When the lead zinc tin selenide Pb2ZnSnSe4 (R-3m) is calculated with PBEsol, the density of states within about 0.2 eV of the Fermi energy is 0.047 states/eV per atom, the G_VRH is 15.17 GPa, the isotropic Young's modulus in the Voigt–Reuss–Hill (VRH) scheme is 41.92 GPa, the single-crystal elastic constant C11 is 71.31 GPa, the single-crystal elastic constant C12 is 55.47 GPa and the single-crystal elastic constant C13 is 48.41 GPa. We ran AM05 on intermetallic MgYAu2Cd2 (P-3m1) (+1.5% (0001) biaxial strain) and found that its density of states within about 0.2 eV of the Fermi energy is 0.500 states/eV per atom, its elastic strain energy is 5.715 meV per atom and its mean in-plane stress (negative in compression) is 2.894 GPa. We ran optB88-vdW on Pd7Au (Fm-3m) and found that its density of states within about 0.2 eV of the Fermi energy is 1.802 states/eV per atom. When 1T-NbS2 (under 1 GPa pressure) is calculated with PBEsol, the density of states within about 0.2 eV of the Fermi energy is 0.599 states/eV per atom and the mean Fermi velocity ⟨vF⟩ is 4.491 10⁵ m/s. When the (110) face of intermetallic YScRuAg (P4mm) (4.7 Å thick film) is calculated with TASK, the density of states within about 0.2 eV of the Fermi energy is 0.629 states/eV per atom. We ran N12 on intermetallic CaNi2Cu4 (I4/mmm) and found that its density of states within about 0.2 eV of the Fermi energy is 0.490 states/eV per atom. When intermetallic CrPt4Ni3 (I4/mmm) (-3.6% strain applied along the [001] axis) is calculated with PBEsol, the density of states within about 0.2 eV of the Fermi energy is 1.502 states/eV per atom, the spin polarization near the Fermi level is 4.78 %, the maximum local spin moment is 2.096 μ_B, the E_MAE (easy axis > 0) is -0.293 meV per atom, the magneto-crystalline anisotropy energy (MAE) per volume (positive values favour an easy axis) is -3.659 MJ/m³ and the orbital moment m_orb of the most strongly magnetic element is 0.071 μ_B. When Zr4PdAu (P4/mmm) is calculated with r²SCAN+D3(BJ), the density of states within about 0.2 eV of the Fermi energy is 0.516 states/eV per atom. We ran HSEsol on the (100) surface of TiNb7 (I4/mmm) (9.2 Å film) and found that its density of states within about 0.2 eV of the Fermi energy is 1.102 states/eV per atom. We ran HSEsol on intermetallic RuIr (Pmma) and found that its density of states within about 0.2 eV of the Fermi energy is 0.634 states/eV per atom and its mean Fermi velocity ⟨vF⟩ is 6.642 10⁵ m/s. We ran HSE06 on ordered AlAs0.8Sb0.2 (R-3m) (remark: doubtful) and found that its density of states within about 0.2 eV of the Fermi energy is 0.214 states/eV per atom. When intermetallic V3Al4 (Immm) is calculated with MS-PBEl, the density of states within about 0.2 eV of the Fermi energy is 0.738 states/eV per atom.